r²SCAN run on NbSe (space group #194) finished: average volume per atom = 18 Å³/atom